Simulation summary

We ran HSE06 with spin-orbit coupling on CsTh₂As₂P [P-3m1, #164] and found that its E_g,dir − E_g (HSE06+SOC) is 0.06 eV and its E_g(HSE06) − E_g(HSE06+SOC) is 0.05 eV.
We ran DFT-r2SCAN on LaIrAs [I41md] and found that its G-modulus is 35.5 GPa, its elastic modulus (E) is 97.3 GPa, its Poisson's ratio (μ) is 0.37, its ρ is 10.1 g cm⁻³, its bulk modulus is 122 GPa and its universal anisotropy index A^U is 0.15.
When Nb₃Sb(PO₄)₆ [R3, #146] is calculated with DFT-r2SCAN (remark: signs depend on the cell's orientation), the optical-phonon contribution to the Pockels tensor element r33 is -2.35 pm/V, the optical-phonon contribution to the Pockels tensor element r22 is 0.15 pm/V, the optical-phonon contribution to the Pockels tensor element r41 is -1.04 pm/V, the optical-phonon contribution to the Pockels tensor element r11 is 0.59 pm/V, the optical-phonon contribution to the Pockels tensor element r13 is -0.92 pm/V and the optical-phonon contribution to the Pockels tensor element r51 is -0.64 pm/V.
We ran DFT-r2SCAN on Ti₅Si₂Sb [I4/mcm, #140] and found that its ρλ along the worst axis is 24.9 ×10⁻¹⁶ Ω m².
We ran rVV10 on ZrAs₂O₆F₂ [P-3m1, #164] (under 4 GPa pressure) (remark: without LO-TO splitting) and found that its maximum zone-center phonon frequency (no LO-TO splitting) is 964 cm-1.
We ran DFT-r2SCAN on Zr₆Os₇Ga₁₆ [Fm-3m, #225] and found that its elastic constant C11 is 209 GPa, its elastic constant C12 is 145 GPa and its elastic constant C44 is 97.6 GPa.
When KAlSe₂ [I-42d, #122] (under 8 GPa pressure) is calculated with DFT-HSE06, the theoretical direct gap E_g,dir is 3.828 eV.
When Zr₂MoGe₂ [P4/mbm, #127] (lattice parameters set to Ti₂MoGe₂ values) is calculated with PET-OMAD-S (machine-learned potential), the bulk modulus is 275 GPa.